First-principles data

Within DFT-r2SCAN, Rb2Ti(IO3)6 (space group R-3, #148) is found to have a root mean square atomic displacement (O, ∥ c, 298 K) of 0.133 Å and a root mean square atomic displacement (O, ⊥ c, 298 K) of 0.132 Å.
Within DFT-r2SCAN, BaAl(BO3)F2 (space group P-62c, #190) is found to have a root mean square atomic displacement (O, ∥ c, 298 K) of 0.118 Å, a root mean square atomic displacement (O, ⊥ c, 298 K) of 0.076 Å, a root mean square atomic displacement (F, ∥ c, 298 K) of 0.089 Å and a root mean square atomic displacement (F, ⊥ c, 298 K) of 0.120 Å.